| Compound | Space group | Case | Functional | Remark | Formation energy per atom [eV atom⁻¹] |
|---|---|---|---|---|---|
| GaMn$_{5}$Ru$_{6}$ | #65 | - | r2SCAN | - | -0.18 |
| KPdO6Br | P312 | - | SevenNet-0 (machine-learned potential) | - | -0.27 |
| BaGeO$_{6}$Te | #149 | - | r2SCAN+rVV10 | - | -2.03 |
| Ba$_{3}$O$_{6}$V | #36 | - | PBEsol | - | -2.64 |
| CaINSr | #187 | ordered, space group P3m1, 0% unlike pairs | r2SCAN | - | -1.41 |
| InPd$_{4}$Sr | #216 | - | HSE06 | - | -0.62 |
| BaPt2B2C | I4/mmm | - | HSE06 | doubtful: it includes the strain energy of another functional's geometry | -0.42 |
| Al$_{4}$PtSi | #166 | - | HSE06 | doubtful: it includes the strain energy of another functional's geometry | -0.52 |